compound	method	remark	total spin moment per formula unit [μB]
quadruple perovskite DyCu₃Mn₄O₁₂	DFT-r2SCAN	4f moments left out	10.0